pyrochlore La₂Ir₂O₇ / r2SCAN, harmonic / ω_upper/ω_lower of the lowest phonon gap (r2SCAN, 1 if none): 1 / r2SCAN zero-point vibrational energy: 60.9 meV per atom / phonon entropy at 298 K calculated with r2SCAN: 236 J/(mol K)